Computed values

With r2SCAN meta-GGA, we obtain for Sc6CoRu (I4/mmm) a reflectance at 450 nm of 45 %, a reflectance at 550 nm of 46 %, a reflectance at 633 nm of 45 % and a reflectance at 650 nm of 45 %. With r2SCAN meta-GGA, we obtain for HfNiCu4 (F-43m) a reflectance at 450 nm of 41 %, a reflectance at 550 nm of 64 %, a reflectance at 633 nm of 63 % and a reflectance at 650 nm of 61 %. With r2SCAN meta-GGA, we obtain for ZrFe5B2 (Immm) a reflectance at 450 nm of 52 %, a reflectance at 550 nm of 58 %, a reflectance at 633 nm of 60 % and a reflectance at 650 nm of 60 %. Calculations on Nb2RhPd (P4/mmm) with r2SCAN meta-GGA yield a reflectance at 450 nm of 55 %, a reflectance at 550 nm of 65 %, a reflectance at 633 nm of 66 % and a reflectance at 650 nm of 67 %. Calculations on Ba2IrAuZn6 (Fm-3m) with r2SCAN meta-GGA yield a reflectance at 450 nm of 50 %, a reflectance at 550 nm of 44 %, a reflectance at 633 nm of 41 % and a reflectance at 650 nm of 41 %. Calculations on SrCaCuAu (Amm2) with r2SCAN meta-GGA yield a reflectance at 450 nm of 49 %, a reflectance at 550 nm of 57 %, a reflectance at 633 nm of 50 % and a reflectance at 650 nm of 51 %. Calculations on Y2RuPdAl4 (Amm2) with r2SCAN meta-GGA yield a reflectance at 450 nm of 47 %, a reflectance at 550 nm of 52 %, a reflectance at 633 nm of 56 % and a reflectance at 650 nm of 57 %. Calculations on MoPt5 (Cmmm) with r2SCAN meta-GGA yield a reflectance at 450 nm of 68 %, a reflectance at 550 nm of 69 %, a reflectance at 633 nm of 71 % and a reflectance at 650 nm of 71 %. With r2SCAN meta-GGA, we obtain for Ba2Ir3AgSn4 (P-4m2) a reflectance at 450 nm of 43 %, a reflectance at 550 nm of 52 %, a reflectance at 633 nm of 56 % and a reflectance at 650 nm of 56 %. Calculations on YPd2Ga5 (Immm) with r2SCAN meta-GGA yield a reflectance at 450 nm of 63 %, a reflectance at 550 nm of 63 %, a reflectance at 633 nm of 61 % and a reflectance at 650 nm of 61 %. With r2SCAN+rVV10, we obtain for TlLa5Te4 (I4/m) a reflectance at 450 nm of 21 %, a reflectance at 550 nm of 32 %, a reflectance at 633 nm of 37 % and a reflectance at 650 nm of 38 %. With r2SCAN+rVV10, we obtain for SnBi (Imm2) a reflectance at 450 nm of 83 %, a reflectance at 550 nm of 86 %, a reflectance at 633 nm of 87 % and a reflectance at 650 nm of 87 %. Calculations on PrTiGe (P4/nmm) with r2SCAN meta-GGA yield a reflectance at 450 nm of 46 %, a reflectance at 550 nm of 46 %, a reflectance at 633 nm of 46 % and a reflectance at 650 nm of 46 %. Calculations on Zr2PdSi2 (C2/m) with r2SCAN meta-GGA yield a reflectance at 450 nm of 45 %, a reflectance at 550 nm of 50 %, a reflectance at 633 nm of 52 % and a reflectance at 650 nm of 52 %. With r2SCAN meta-GGA, we obtain for BaAg2Al3 (P6/mmm) a reflectance at 450 nm of 51 %, a reflectance at 550 nm of 63 %, a reflectance at 633 nm of 64 % and a reflectance at 650 nm of 64 %. With r2SCAN meta-GGA, we obtain for ScZnGaSn (Pmmm) a reflectance at 450 nm of 65 %, a reflectance at 550 nm of 68 %, a reflectance at 633 nm of 66 % and a reflectance at 650 nm of 66 %.